First-principles data

r²SCAN gives monoclinic NbHfO4 (space group C2/m, No. 12) a volume of the unit cell (24 atoms) of 291.8 Å³.
EAM (force field) predicts that rhombohedral Co9WTa2 (space group R3m, No. 160) has a volume of the unit cell (hexagonal axes) of 440.0 Å³ and a number of formula units Z of 3.
PET-MAD-S 1.6+D3(BJ) (machine-learned potential) predicts that Mg3STe2 (space group I-4m2) has a volume of the unit cell (12 atoms) of 348.8 Å³.
r²SCAN predicts that tetragonal AgBa8 (space group I4/mmm, No. 139) has a volume of the unit cell of 1026 Å³, a number of atoms in the cell of 18 and a volume per atom of 56.99 Å³.
MACE-MPA-0 (machine-learned potential) gives ZrSiC2 (space group P3m1) a volume of the unit cell of 161.8 Å³ and a number of formula units Z of 3.
DFT-LDA gives rhombohedral FeInO3 (space group R-3c, No. 167) a volume of the unit cell (hexagonal axes, Z = 6) of 295.5 Å³.
r²SCAN gives Mg2GeS4 (space group P-3m1) a volume of the unit cell (Z = 2) of 286.2 Å³ and a volume per atom of 20.44 Å³.
r²SCAN gives CuGa3P2S2 (space group Pmn21) a volume of the unit cell of 312.3 Å³ and a number of formula units Z of 2.
r²SCAN+rVV10 predicts that cubic OsY2Li (space group Fm-3m, No. 225) has a volume of the unit cell (16 atoms) of 329.8 Å³.
r²SCAN+rVV10 predicts that Cu3AlP2 (space group Pmm2) has a volume of the unit cell (72 atoms) of 1104 Å³.
vdW-DF3-opt2 gives BaNa2Mg (space group Fm-3m) a volume of the unit cell (Z = 4) of 585.4 Å³ and a volume per atom of 36.59 Å³.
AM05 gives hexagonal PtNiSi (space group P-62m, No. 189) (remark: doubtful: it relaxed to a cell whose proportions differ from the given one's by over 8%) a volume of the unit cell of 114.0 Å³ and a number of atoms in the cell of 9.
GGA-PBEsol predicts that monoclinic TaCa2N3 (space group C2/c, No. 15) has a volume of the unit cell (Z = 4) of 361.3 Å³.
r²SCAN predicts that triclinic Al3ZnMg8Ag4Te16 (space group P1, No. 1) has a volume of the unit cell of 1030 Å³ and a number of atoms in the cell of 32.
r²SCAN predicts that trigonal Ca2CN2F2 (space group P-3m1, No. 164) has a volume of the unit cell of 99.45 Å³, a number of formula units Z of 1 and a volume per atom of 14.21 Å³.
EAM (force field) gives monoclinic AgCu2Co (space group P2/m, No. 10) a volume of the unit cell of 53.25 Å³ and a number of atoms in the cell of 4.
HSE gives orthorhombic Al2BaSe2S2 (space group F222, No. 22) a volume of the unit cell (Z = 4) of 772.5 Å³.
r²SCAN gives tetragonal CoFeZr4 (space group I422, No. 97) a volume of the unit cell of 222.0 Å³, a number of formula units Z of 2 and a volume per atom of 18.50 Å³.
r²SCAN+rVV10 gives Hf2Zr2O (space group P-3m1) a volume of the unit cell of 92.79 Å³ and a number of formula units Z of 1.
GGA-PBEsol gives hexagonal ordered Ta0.5Nb0.5C (space group P-6m2, No. 187) a volume of the unit cell (4 atoms) of 51.46 Å³.
PET-MAD-S 1.6 (machine-learned potential) predicts that tetragonal SrKN (space group P4_2/mmc, No. 131) has a volume of the unit cell (Z = 2) of 156.4 Å³.
r²SCAN predicts that TaWSi (space group P-62m) has a volume of the unit cell of 137.3 Å³ and a number of atoms in the cell of 9.
HSE predicts that monoclinic HgCsBrI2 (space group P2_1/m, No. 11) has a volume of the unit cell of 513.0 Å³, a number of formula units Z of 2 and a volume per atom of 51.30 Å³.
r²SCAN gives tetragonal PdMnMg (space group P4/mmm, No. 123) a volume of the unit cell of 195.7 Å³, a number of formula units Z of 4 and a volume per atom of 16.31 Å³.